First-principles data

We ran PBEsol+DMFT on C38-type manganese aluminum germanide (+1% (110) biaxial strain) and found that its maximum long-time d-shell magnetic moment in the paramagnetic phase is 2.198 μB and its largest unscreened (instantaneous) d-shell local moment is 2.742 μB. When MnCaBa2O6 in Fm-3m, #225 is calculated with PBEsol+DMFT, the maximum long-time d-shell magnetic moment in the paramagnetic phase is 1.159 μB and the largest unscreened (instantaneous) d-shell local moment is 2.094 μB. We ran PBEsol+DMFT on TaVS2Se2 in R3m (on the lattice of TaMoS2Se2) and found that its maximum long-time d-shell magnetic moment in the paramagnetic phase is 0.569 μB, its largest unscreened (instantaneous) d-shell local moment is 1.862 μB and its mass enhancement m*/m is 1.333. We ran PBEsol+DMFT on VNbN2 in Imm2, #44 (+2.4% strain along the [001] axis, no transverse cell relaxation) and found that its maximum long-time d-shell magnetic moment in the paramagnetic phase is 0.079 μB, its largest unscreened (instantaneous) d-shell local moment is 1.672 μB and its mass enhancement m*/m is 1.206. We ran PBEsol+DMFT on Cu2SiO4 in I-42d, #122 (+1.6% (001) biaxial strain) and found that its maximum long-time d-shell magnetic moment in the paramagnetic phase is 0.956 μB and its largest unscreened (instantaneous) d-shell local moment is 0.981 μB. We ran PBEsol+DMFT on NiWP in P-62m, #189 (uniaxially strained by -3.6% along [0001]) and found that its maximum long-time d-shell magnetic moment in the paramagnetic phase is 0.057 μB, its largest unscreened (instantaneous) d-shell local moment is 0.986 μB and its mass enhancement m*/m is 1.085. We ran PBEsol+DMFT on RuO2 in C2/m and found that its maximum long-time d-shell magnetic moment in the paramagnetic phase is 0.697 μB, its largest unscreened (instantaneous) d-shell local moment is 1.747 μB and its mass enhancement m*/m is 1.629. When Co2NiGeSi2 in P4mm, #99 (keeping the RuCo2GeSi2 lattice) is calculated with PBEsol+DMFT, the maximum long-time d-shell magnetic moment in the paramagnetic phase is 0.287 μB, the largest unscreened (instantaneous) d-shell local moment is 1.370 μB and the mass enhancement m*/m is 1.383. We ran PBEsol+DMFT on LuMoFe in Imma and found that its maximum long-time d-shell magnetic moment in the paramagnetic phase is 0.739 μB, its largest unscreened (instantaneous) d-shell local moment is 1.966 μB and its mass enhancement m*/m is 1.715. We ran PBEsol+DMFT on LaCoSi in P4/nmm and found that its maximum long-time d-shell magnetic moment in the paramagnetic phase is 0.335 μB, its largest unscreened (instantaneous) d-shell local moment is 1.423 μB and its mass enhancement m*/m is 1.619. When a neutral tantalum-on-gallium antisite in GaCuRhTa in F-43m, #216 (32 atoms per supercell) is calculated with PBEsol+DMFT, the maximum long-time d-shell magnetic moment in the paramagnetic phase is 0.059 μB and the largest unscreened (instantaneous) d-shell local moment is 1.245 μB. When Mn3Ge in P63/mmc, #194 (+2.4% strain along the [1-100] axis, no transverse cell relaxation) is calculated with PBEsol+DMFT, the maximum long-time d-shell magnetic moment in the paramagnetic phase is 1.756 μB and the largest unscreened (instantaneous) d-shell local moment is 2.540 μB. We ran PBEsol+DMFT on manganese ditelluride in Cmce, #64 and found that its maximum long-time d-shell magnetic moment in the paramagnetic phase is 3.035 μB and its largest unscreened (instantaneous) d-shell local moment is 3.280 μB. We ran PBEsol+DMFT on Fe2YGeP in I4mm, #107 (uniaxially strained by +1.2% along [110]) and found that its maximum long-time d-shell magnetic moment in the paramagnetic phase is 0.185 μB, its largest unscreened (instantaneous) d-shell local moment is 1.698 μB and its mass enhancement m*/m is 1.304. We ran PBEsol+DMFT on Zr2Ni2Sn in Cmmm (+1.5% biaxial strain in the (010) plane, other dimensions held) and found that its maximum long-time d-shell magnetic moment in the paramagnetic phase is 0.043 μB, its largest unscreened (instantaneous) d-shell local moment is 1.040 μB and its mass enhancement m*/m is 1.099. We ran PBEsol+DMFT on Cu2V4CN in P-3m1, #164 and found that its maximum long-time d-shell magnetic moment in the paramagnetic phase is 0.218 μB, its largest unscreened (instantaneous) d-shell local moment is 1.844 μB and its mass enhancement m*/m is 1.246.